DFT results

At the PBEsol+DMFT level, the (101) surface of Ga4Nb2Ti (I4/mmm, #139) (8.4-Å-thick slab) shows a γ of 14.238 mJ/(mol K²).
At the PBEsol+DMFT level, Co2Te (Cmcm, #63) shows a γ of 29.892 mJ/(mol K²).